DFT results

tetragonal CuSn in P4/mmm / GGA-PBE / cell volume (2 atoms): 38.18 Å³
tetragonal Ir4Fe in I4/m / r²SCAN / volume of the conventional unit cell (10 atoms): 138.5 Å³
SrMg2ZnGa in I4mm / MS2 / cell volume V (10 atoms): 239.6 Å³
cubic platinum in Fm-3m / GFN1-xTB (tight binding) / unit-cell volume: 69.09 Å³ / number of atoms in the cell: 4 / volume per atom: 17.27 Å³
Ga2B6N5P3 in P3m1 / GGA-PBEsol / cell volume V: 150.9 Å³ / number of atoms in the cell: 16
Cs8Co2S5Br3 in Cm / r²SCAN / conventional cell volume: 1408 Å³ / number of formula units Z: 2 / volume per atom: 39.12 Å³
Ba2SrMgS4 in P2/m / PET-MAD-S 1.6+D3(BJ) (machine-learned potential) / unit cell volume: 216.9 Å³ / number of formula units Z: 1
orthorhombic Sn3Cu7Pd2 in Imm2 / GGA-PBEsol / cell volume: 341.4 Å³ / number of formula units Z: 2
orthorhombic TaHg4Cl6 in Cmcm / r2SCAN+rVV10 / cell volume: 1158 Å³ / number of atoms in the cell: 44
CaAl2Si2-type Mg2BaAs2 / r2SCAN+rVV10 / cell volume V: 133.5 Å³ / number of formula units Z: 1
Fe2MnPdNi4 in P4/mmm / LDA / volume of the conventional unit cell (8 atoms): 86.71 Å³
rhombohedral GaInTe2 in R3m / HSE06+D3 / cell volume (hexagonal axes): 372.0 Å³ / number of formula units Z: 3
orthorhombic InAuPt2La3Mg2 in Amm2 / MACE-MPA-0 (machine-learned potential) / volume of the conventional unit cell: 437.2 Å³ / number of atoms in the cell: 18
Cs4CrSe4 in I-42m / r²SCAN / unit cell volume: 738.5 Å³ / number of formula units Z: 2 / volume per atom: 41.03 Å³
hexagonal Ga3NiPt2Ti3 in P-62m / r²SCAN / conventional cell volume: 133.2 Å³ / number of atoms in the cell: 9 / volume per atom: 14.79 Å³
VRuRhPt in Pmmm / HSE / conventional cell volume: 54.10 Å³ / number of formula units Z: 1
rhombohedral bismuth(III) telluride in R-3c / GGA-PBEsol / unit cell volume (hexagonal axes, Z = 6): 1118 Å³ / volume per atom: 37.27 Å³
monoclinic CoFe5MnGe in Pm / MACE-MPA-0 (machine-learned potential) / volume of the unit cell: 189.5 Å³ / number of formula units Z: 2
tetragonal AlCo2Ti in P4/mmm / SevenNet-0 (machine-learned potential) / volume of the unit cell (Z = 1): 49.71 Å³
orthorhombic Hf4C3N in Cmmm / MACE-MPA-0 (machine-learned potential) / volume of the unit cell: 196.1 Å³ / number of formula units Z: 2
triclinic SnRh4Y2Mg2Si3 in P1 / MACE-MPA-0 (machine-learned potential) / conventional cell volume (12 atoms): 214.1 Å³
orthorhombic SnGa2GeS6 in Fdd2 / PBE+D3 (remark: D3 may have made this false; it relaxed far from the starting structure) / unit cell volume: 3771 Å³ / number of formula units Z: 16
Li3Ag in Fm-3m / PET-OMat-S (machine-learned potential) / cell volume V (16 atoms): 268.5 Å³ / volume per atom: 16.78 Å³
hexagonal MnHf6Sb2 in P-62m / r²SCAN / cell volume: 188.0 Å³ / number of formula units Z: 1
hexagonal TaYN2 in P6_3/mmc / r²SCAN / cell volume V: 96.66 Å³ / number of formula units Z: 2
InAl3P2Sb2 in Amm2 / r²SCAN / cell volume (16 atoms): 415.2 Å³ / volume per atom: 25.95 Å³
tetragonal Cd2Mg2Sr in I4/mmm / GGA-PBEsol / cell volume (10 atoms): 266.2 Å³
CsRb2Ag3Bi2 in R-3m / PBEsol+D3 / unit cell volume (hexagonal axes, Z = 3): 793.8 Å³
tetragonal LaAsO in I4_1/amd / r²SCAN / unit cell volume (24 atoms): 486.7 Å³ / volume per atom: 20.28 Å³
rhombohedral Zn4CdSe2Te3 in R3m / GGA-PBEsol / unit cell volume (hexagonal axes): 804.4 Å³ / number of atoms in the cell: 30
tetragonal Pb2CdMgP4 in I-4 / LDA / cell volume V (16 atoms): 406.1 Å³ / volume per atom: 25.38 Å³
YbFe(PO4)2 in C2/m / r2SCAN+U / unit cell volume: 283.7 Å³ / number of formula units Z: 2